DFT results

Crystal; Space group; Case; Functional; Remark; Result
ZnPdF6; R-3; Pd on Zn's site; r²SCAN with HSE06 band edges; further charges may be stable; emission width at 300 K (electron capture at charge +1) 0.44 eV
Zn3Se2S; Cc, #9; Cr_Zn, Wyckoff site 4a, x = 0.02, y = 0.42, z = 0.01; r²SCAN with HSE06 band edges; -; emission width at 300 K (electron capture at charge +1) 0.31 eV
2H-SnS2; P-3m1; interstitial Sn; r²SCAN+rVV10 with HSE06 band edges; further charges may be stable; emission width at 300 K (electron capture at charge +3) 0.24 eV
Mg2SiO4; Cmc21; O vacancy, site 4a at 0 0.29 0.64; r²SCAN with HSE06 band edges; further charges may be stable; emission width at 300 K (hole capture at charge +1) 0.88 eV
Lu2Sn2O7; Fd-3m; Mg on Lu's site; r²SCAN with HSE06 band edges; -; emission width at 300 K (electron capture at charge 0) 0.63 eV
4H-SiC; -; Y_C, Wyckoff site 2a, x = 0, y = 0, z = 0.19; r²SCAN with HSE06 band edges; further charges may be stable; emission width at 300 K (hole capture at charge -1) 0.35 eV
RbDyS2; R-3m, #166; Zr_Dy; r²SCAN+rVV10 with HSE06 band edges; further charges may be stable; emission width at 300 K (hole capture at charge 0) 0.36 eV
tetragonal rutile SnO2; -; Zn_Sn; DFT-HSE06; -; emission width at 300 K (electron capture at charge -1) 0.51 eV
K3VO3S; P21/m, #11; Mn_V; r²SCAN with HSE06 band edges; further charges may be stable; emission width at 300 K (hole capture at charge -1) 0.65 eV
α-SrCN2; Pnma, #62; V_Sr; r²SCAN with HSE06 band edges; further charges may be stable; emission width at 300 K (electron capture at charge -1) 0.57 eV
Mg2HgSe3; Cc, #9; Li_Hg; r²SCAN+rVV10 with HSE06 band edges; further charges may be stable; emission width at 300 K (electron capture at charge 0) 0.39 eV
WO2Cl2; Pmc21; Nb on W's site; r²SCAN+rVV10 with HSE06 band edges; -; emission width at 300 K (electron capture at charge 0) 0.68 eV